{"compound": "WS2(0001) (P63/mmc) grown on BaSiO3(001) (P212121)", "method": "r2SCAN+rVV10", "work of separation [J/m²]": 0.34, "shortest distance across [Å]": 3.11, "interface dipole [eV]": 0.37}
{"compound": "intermetallic NbIrCuIn", "space_group": "F-43m", "method": "r²SCAN", "calculated least direct gap [eV]": 1.06, "calculated band gap with spin-orbit coupling [eV]": 0.38}
{"compound": "strontium gallium aluminum sulfide (SrGaAlS4)", "space_group": "P4/nbm", "system": "at 600 K", "method": "r²SCAN", "frequency below which heat is carried in 100 nm grains (50%) [cm-1]": 83, "frequency below which heat is carried in 100 nm grains (90%) [cm-1]": 209}
{"compound": "RbGdTe2O8", "space_group": "C2/c", "method": "r²SCAN", "electron density of states mass [m_e]": 0.52, "effective density of conduction states at 300 K [per cm³]": 9.5e+18, "distance to the next conduction band of its spin [eV]": 1.11, "hole mass [m_e]": 6.8, "hole density of states mass [m_e]": 9.8, "effective density of valence states at 300 K [per cm³]": 7.7e+20}
{"compound": "TiVMo2", "space_group": "Fm-3m", "method": "r²SCAN", "volume [Å³ per atom]": 15}
{"compound": "Na2S2O7", "space_group": "P-1", "method": "r²SCAN", "energy above hull [meV/atom]": 0.0, "cohesive energy [eV/atom]": 4.29, "density [g/cm³]": 2.64, "expt.": "density 2.7 g/cm³"}
{"compound": "calcium aluminum telluride (CaAl2Te4)", "space_group": "P4/nbm", "system": "at 600 K", "method": "r2SCAN+rVV10", "lattice thermal conductivity [W/(m K)]": 0.91, "isotopically pure lattice thermal conductivity [W/(m K)]": 0.92, "lattice thermal conductivity in 100 nm grains [W/(m K)]": 0.76, "lattice thermal diffusivity [mm²/s]": 0.70, "isochoric heat capacity [MJ/(m³ K)]": 1.30, "heat capacity weighted anharmonic linewidth percent of frequency": 5.6}
{"compound": "intermetallic YZr2In", "space_group": "Cmcm", "method": "r²SCAN", "states at the Fermi level per eV per atom of its element (Y 4d)": 0.74, "states at the Fermi level per eV per atom of its element (Zr 4d)": 0.71, "states at the Fermi level per eV per atom of its element (In 5s)": 0.019, "states at the Fermi level per eV per atom of its element (In 5p)": 0.54}